Computed values

beta-Si3N4 in P63/m, pair made of an O interstitial defect and B at the Si position (O_i–B_Si) by DFT-HSE06 (remark: B_Si–O_i(0) can rearrange into a lower defect; B_Si–O_i can rearrange into a lower defect) => binding energy (positive if they attract) (between neutral defects) 1.13 eV
MgO, pair made of a vacancy on the Mg sublattice and F at the O position (V_Mg–F_O) by DFT-HSE06 => binding energy (positive if they attract) (Fermi level at the valence band's top) 0.33 eV, binding energy (positive if they attract) (Fermi level at mid-gap) 1.45 eV, binding energy (positive if they attract) (Fermi level at the conduction band's bottom) 1.45 eV, binding energy (positive if they attract) (between neutral defects) 6.93 eV
fluorite CaF2, pair made of a vacancy on the Ca sublattice and Na at the Ca position (V_Ca–Na_Ca) by DFT-HSE06 (remark: the host may rearrange around Na_Ca–v_Ca(0); the host may rearrange around v_Ca(+1); a lower state of v_Ca(+1) may be missing) => binding energy (positive if they attract) (Fermi level at the host's own trapped hole's level) -0.02 eV
rutile SnO2 in P42/mnm, pair made of N at the O position and N at the O position (N_O–N_O) by DFT-HSE06 => binding energy (positive if they attract) (Fermi level at mid-gap) 1.25 eV, binding energy (positive if they attract) (Fermi level at the conduction band's bottom) -0.25 eV, binding energy (positive if they attract) (between neutral defects) -0.01 eV